DFT results

HSE06 predicts that monoclinic CsZnInP₂ (space group No. 12) has a unit cell volume (20 atoms) of 573.1 Å³.

r2SCAN+rVV10 predicts that monoclinic La₃BiPO (space group No. 11) has a volume of the conventional unit cell (Z = 2) of 355.9 Å³.

r2SCAN predicts that rhombohedral Ca₂FePtO₆ (space group No. 148) has a unit-cell volume (hexagonal axes, Z = 3) of 339.3 Å³.

r2SCAN predicts that rock-salt lanthanum phosphide (space group No. 225) has a unit cell volume (8 atoms) of 223.8 Å³ and a volume per atom of 27.98 Å³.

r2SCAN+rVV10 gives Zn(OH)2·2H2O (space group C2) a unit cell volume (22 atoms) of 176.4 Å³.

rVV10 predicts that monoclinic HfNbSe₂Te₂ (space group No. 8) has a unit cell volume of 322.3 Å³ and a number of atoms in the cell of 12.

r2SCAN gives monoclinic Hf₂Ni₂GeSi (space group No. 11) a volume of the conventional unit cell of 177.4 Å³, a number of formula units Z of 2 and a volume per atom of 14.78 Å³.

PBEsol predicts that trigonal TaSiC₂ (space group No. 156) has a conventional cell volume (8 atoms) of 97.19 Å³.

PBE predicts that orthorhombic Dy₂VSe₅ (space group No. 55) has a volume of the unit cell of 360.3 Å³ and a number of formula units Z of 2.

PET-OMAD-S (machine-learned potential) gives monoclinic TiTaGe₂Si₂ (space group No. 5) a volume of the unit cell of 178.2 Å³ and a number of formula units Z of 2.

SevenNet-0 (machine-learned potential) gives tetragonal HoIn₂O₄Cl (space group No. 123) a cell volume of 127.9 Å³, a number of atoms in the cell of 8 and a volume per atom of 15.99 Å³.

r2SCAN0 predicts that 6H-B phase of Ba₃NiSb₂O₉ has a unit cell volume (30 atoms) of 409.5 Å³.